Computed values

Formula, Space group, Method, Remark, Magnetic moment per formula unit [μB]
Pd2Ni intermetallic, "C2/m, no. 12", GGA-PBEsol, -, 1.45
Fe2InGe (iron indium germanide), "Fm-3m, no. 225", r²SCAN, not the ground state, 4.45
H6O13N4, "P21, no. 4", r2SCAN+rVV10, -, 0.00
MgPuO2(OH)4·2H2O, "P1, no. 1", r2SCAN+rVV10, the magnetic order is undecided, 2.00
ZrNF (zirconium nitride fluoride), "R-3m, no. 166", r²SCAN, -, 0.00
Ti4CaGe3O12, "R-3, no. 148", r²SCAN, -, 0.00
Sc3TaH8 (scandium tantalum hydride), "I4/mmm, no. 139", r²SCAN, -, 0.00
Cs2CdZnCl6 (cesium cadmium zinc chloride), "Fm-3m, no. 225", r2SCAN+rVV10, -, 0.00
Hf3HgB4 (hafnium mercury boride), "Pmmm, no. 47", r²SCAN, -, 0.00
AgZnScTe3 (silver zinc scandium telluride), "R3m, no. 160", r²SCAN, -, 0.00
BiMgO5P, "P21/c, no. 14", r²SCAN, -, 0.00
Mg(IO3)2 (magnesium iodate), "P21, no. 4", r²SCAN, -, 0.00